r2SCAN+rVV10 with HSE06 band edges predicts that Rb on the Pt site (RbPt) in cubic rubidium platinum chloride (Rb₂PtCl₆) [Fm-3m] (in the growth that favours it most) has a formation energy (E_F = E_g/2) of 5.10 eV.

r2SCAN gives monoclinic magnesium titanium tantalum nitride (Mg₂TiTa₂N₆) [C2/m] an electron band mass of 0.55 m₀.

HSE06 predicts that a neutral Se vacancy (4-fold site) in Rb2Se5 [C2/m] (28-atom cell, Se-rich) (remark: doubtful: it includes the strain energy of another functional's geometry) has a ΔE_f of 1.42 eV.

r2SCAN gives rhombohedral tantalum vanadium carbide (TaVC₂) [R-3m] a plasma frequency of 4.52 eV, a root-mean-square Fermi velocity of 4.73 ×10⁵ m/s, a bulk resistivity × electron mean free path of 12.1 ×10⁻¹⁶ Ω m², a minimum plasma energy ħω_p of 4.48 eV, a maximum plasma energy ħω_p of 4.61 eV and a resistivity scaling figure of merit ρλ for the best axis of 11.6 ×10⁻¹⁶ Ω m².